r2SCAN run on tetragonal Nb4PdTa5 (P4/mmm, tetragonal) finished: modulus of rigidity = 52.5 GPa, Young's modulus = 144 GPa, Poisson ratio (ν) = 0.38, mass density = 13 g cm⁻³, bulk modulus B = 194 GPa, elastic anisotropy index Aᵁ = 0.10
r2SCAN+rVV10 run on rhombohedral CF2Sc2 (R-3m, rhombohedral) finished: modulus of rigidity = 40.8 GPa, Young's modulus = 101 GPa, Poisson ratio (ν) = 0.24, mass density = 3.58 g cm⁻³, bulk modulus B = 42.7 GPa, elastic anisotropy index Aᵁ = 8.4